tetragonal Ba2MnZn2As2O2 (space group #139) by r²SCAN -> mass-specific heat capacity at room temperature 0.335 J/(g K)
tetragonal magnesium indate (MgIn2O4) (space group #91) by r²SCAN -> mass-specific heat capacity at room temperature 0.433 J/(g K)
trigonal ordered MoSe0.5S1.5 (space group #156) by r2SCAN+rVV10 -> mass-specific heat capacity at room temperature 0.351 J/(g K)
tetragonal ordered BeTe0.5Se0.5 (space group #122) by r²SCAN -> mass-specific heat capacity at room temperature 0.366 J/(g K)
calcite-type scandium orthoborate (space group #167) by r²SCAN -> mass-specific heat capacity at room temperature 0.760 J/(g K)
ziesite (copper divanadate) by r²SCAN -> mass-specific heat capacity at room temperature 0.596 J/(g K)
rhombohedral Y6WO12 (space group #148) by r²SCAN -> mass-specific heat capacity at room temperature 0.417 J/(g K)